CaAgZn₂ (R3m) was studied in r2SCAN, where its ρ_0λ within the basal plane equals 8.959 10⁻¹⁶ Ω m² and its bulk resistivity × MFP, c direction equals 18.27 10⁻¹⁶ Ω m².